First-principles data

1. TaV₂ Laves phase (Fd3̄m): r2SCAN cell volume 358.0 Å³, number of atoms in the cell 24
2. tetragonal Be₂SnSiAs₄ (I4̄): r2SCAN volume of the unit cell (16 atoms) 329.0 Å³, volume per atom 20.56 Å³
3. hexagonal Sc₃CoAl₃Sn₂ (P6̄2m): r2SCAN+rVV10 conventional cell volume 169.2 Å³, number of formula units Z 1
4. tetragonal Ca₂Ti₂O₅Cl₂ (I4/mmm): optB86b-vdW conventional cell volume (22 atoms) 337.5 Å³